At the r2SCAN level, SrCaMoTe4 in Cmme, No. 67 shows a calculated energy band gap of 0.00 eV.